First-principles data

Q: What does r2SCAN+rVV10 give for rhombohedral PdCoO2(01-12)/2H-AgAlO2(10-10) (remark: this method failed a lab check: work of separation)?
A: The interface separation energy is 1.59 J/m^2.

Q: What does r²SCAN give for a carbon–silicon divacancy in β-SiC (remark: v_Si can rearrange into a lower defect)?
A: The binding energy (V_C^{2+} + V_Si^{-} -> (V_C-V_Si)^{+}, energy cost of separating the pair) is 3.11 eV, the binding energy (V_C^{+} + V_Si^{-} -> (V_C-V_Si)^{0}, energy cost of separating the pair) is 3.68 eV and the binding energy (V_C^{0} + V_Si^{-} -> (V_C-V_Si)^{-}, energy cost of separating the pair) is 3.49 eV.